At the LAK level, Al₄Ir₃Pt (space group #229) shows a density of states N(E) averaged over approximately E_F ± 0.2 eV of 0.486 states/eV per atom. According to r2SCAN, Au₃Pd₄Sc₂ (space group #12) has a N(E_F) of 0.46 per eV per atom. According to r2SCAN, Bi₃Pd₂Fe₂Zr₄Sb (space group #5) (cell parameters taken from Zr₄Fe₂Ni₂Bi₃Sb) has a softest optical mode frequency at q = 0 (negative if unstable) of 83.43 cm⁻¹. According to r2SCAN, Sr₃P₂O₈ (space group #14) has a m* of holes at 6° from the a-axis of 6.5 mₑ, a hole mass 6° off the ab-plane normal of 21 mₑ and a b-axis hole effective mass of 31 mₑ. At the r2SCAN level, Cr₂ZnBaO₈ (space group #148) shows an ε_∞ of 3.96, a phonon contribution to the static permittivity of 6.18, a refractive index of 1.99, an optical anisotropy Δn of 0.075, a below-gap reflectance of 0.109 and an electronic polarizability volume of 18.9 Å³ per formula unit. At the r2SCAN + SOC level, electron carriers in SrPo (space group #225) shows an absolute Seebeck coefficient S(T = 600 K) at doping level N = 1e+18 cm⁻³ of -569 μV K⁻¹, an absolute Seebeck coefficient S(T = 600 K) at doping level N = 1e+19 cm⁻³ of -371 μV K⁻¹, an absolute Seebeck coefficient S(T = 600 K) at doping level N = 1e+20 cm⁻³ of -184 μV K⁻¹ and an absolute Seebeck coefficient S(T = 600 K) at doping level N = 1e+21 cm⁻³ of -56 μV K⁻¹. At the HSE06 level, NbAc₂LiO₆ (space group #14) shows a calculated E_g^dir of 5.13 eV, a calculated band gap with SOC of 5.02 eV and a calculated minimum vertical band gap in the presence of SOC of 5.07 eV. According to r2SCAN, PdSrBaSi₃ (space group #69) has a ρλ product along the least favorable axis of 65.9 ×10⁻¹⁶ Ω m². According to r2SCAN+rVV10 with HSE06 band edges, La₂Zr₂O₇ (110)/Lu₂WO₆ (001) has a valence-band offset (La₂Zr₂O₇ minus Lu₂WO₆) of 0.50 eV and a conduction-band offset (La₂Zr₂O₇ minus Lu₂WO₆) of 1.31 eV. At the r2SCAN level, IrW₂B₂ (space group #71) shows a 400–700 nm absorption cross section per volume of a sphere in water in the small-particle limit of 11 μm²/μm³ and a 700–1350 nm absorption cross section per volume of a sphere in water in the small-particle limit of 3.6 μm²/μm³. At the r2SCAN level, Y₂Ba₂Ge₄O₁₃ (space group #15) shows a b-axis hole effective mass of 7.9 mₑ and a m* of holes at 7° from the a-axis of 12 mₑ. According to r2SCAN+U+rVV10, KNaFeCl4 (space group P21) has a net magnetization of 0.0 μB per atom. At the DD-RSH-CAM level, an interstitial H atom in CuYSe₂ (space group #10) shows a (+1/-1) CTL above the VBM of 1.08 eV and a (+1/-1) CTL below the CBM of 0.80 eV. At the r2SCAN level, LiNbO3-type ZnTiO3 (space group R3c) shows a density of 5.22 g/cc, a ΔE vs. competing phases of 35 meV per atom and an E_coh per atom of 5.56 eV per atom. As measured, ZnTiO3 (R-3) has a density of 5.12 g/cm³ (298 K). At the r2SCAN level, Ti₄PN₃ (space group #194) shows an ε_2 at 3 eV excluding the intraband (Drude) term of 7.4 and an ε_2 at 5 eV excluding the intraband (Drude) term of 8.4. At the r2SCAN level, the Tl₂Ba (0001) surface (space group #194) (top layer Ba, then Tl) shows an electron work function of 1.9 eV.